DFT results

- orthorhombic Au1 Nb6 Te1 (Cmcm, orthorhombic): r2SCAN volume 19.8 Å³ per atom
- MgCo2O4 (Fd-3m): Slack's formula on r2SCAN's elastic constants lattice thermal conductivity at 300 K by Slack's formula 7.0 W/(m K)
- triclinic Si1 Te3 V1 (P-1, triclinic): HSE06 computed least direct gap 0.61 eV
- Sr2Ca3Mg4 (P-3m1): r2SCAN nearest neighbours (Mg–Mg) 3.15 Å, nearest neighbours (Sr–Mg) 3.41 Å, nearest neighbours (Ca–Mg) 3.45 Å
- rhombohedral Al1 Ru4 Zr3 (R-3m, rhombohedral): r2SCAN reflectance (450 nm) 51 %, reflectance (550 nm) 50 %, reflectance (633 nm) 48 %, reflectance (650 nm) 48 %
- orthorhombic H4 I2 Mg1 S2 (Cmm2, orthorhombic): r2SCAN + SOC valence spin splitting 0.00 meV, conduction spin splitting 9 meV
- rhombohedral C1 V2 Zn2 (R-3m, rhombohedral): HSE06 bulk modulus 126 GPa
- AtCl3 (Cmc21): r2SCAN+rVV10 computed least direct gap 1.56 eV, computed band gap with spin-orbit coupling 1.65 eV, computed least direct gap with spin-orbit coupling 1.74 eV